* BaZnOS (space group Cmcm), electrons: HSE06+SOC maximum power factor per unit relaxation time (PF/τ) for Seebeck magnitudes ≥ 100 μV/K at 600 K 11 ×10¹⁰ W/(m K² s)
* Ag1 B4 F1 O6 (space group No. 5), n-type carriers: r²SCAN+SOC highest power factor normalised by the relaxation time at room temperature 3.4 ×10¹⁰ W/(m K² s), highest power factor normalised by the relaxation time at 600 K 9.4 ×10¹⁰ W/(m K² s), highest power factor normalised by the relaxation time at 900 K 16 ×10¹⁰ W/(m K² s)
* kesterite copper zinc tin selenide (space group No. 82), n-type carriers: HSE06+SOC maximum power factor per unit relaxation time (PF/τ) for Seebeck magnitudes ≥ 100 μV/K at room temperature 1.2 ×10¹⁰ W/(m K² s), maximum power factor per unit relaxation time (PF/τ) for Seebeck magnitudes ≥ 100 μV/K at 600 K 4.4 ×10¹⁰ W/(m K² s), maximum power factor per unit relaxation time (PF/τ) for Seebeck magnitudes ≥ 100 μV/K at 900 K 22 ×10¹⁰ W/(m K² s)
* calcium fluorotitanate (CaTiF6) (space group No. 225), n-type carriers: HSE06+SOC (remark: The electrons are so heavy that they may hop rather than move in bands, which the calculation assumes) highest power factor normalised by the relaxation time at room temperature 20 ×10¹⁰ W/(m K² s), highest power factor normalised by the relaxation time at 600 K 16 ×10¹⁰ W/(m K² s), highest power factor normalised by the relaxation time at 900 K 12 ×10¹⁰ W/(m K² s)